First-principles data

At the DFT (r2SCAN) level, monoclinic Ba₅B₂₉O₄ in C2, no. 5 shows a magnetization M of 0.0 μB per atom. At the r2SCAN+U level, rhombohedral Ca₂CdNpO₆ in R3, no. 146 shows a magnetization M of 0.0 μB per atom. At the DFT-PBEsol level, tetragonal Fe₃Co₃Pd₂ in P4mm, no. 99 (under an applied pressure of 9 GPa) shows a magnetization M of 1.7 μB per atom. At the DFT (r2SCAN) level, monoclinic La₈Co₃Rh₂ in C2/m, no. 12 shows a magnetization M of 0.0 μB per atom. According to DFT (r2SCAN), orthorhombic Rb₂AgO(NO₃) in Pca2₁, no. 29 has a magnetization M of 0.0 μB per atom. According to DFT (r2SCAN), Ca3Ni6RuB2 in R-3m has a magnetization M of 0.0 μB per atom. At the r2SCAN+U level, triclinic NiInW₂O₈ in P1, no. 1 shows a magnetization M of 0.1 μB per atom. At the DFT (r2SCAN) level, tetragonal TiFe₂Zn in P4/mmm, no. 123 (remark: doubtful) shows a magnetization M of 0.8 μB per atom.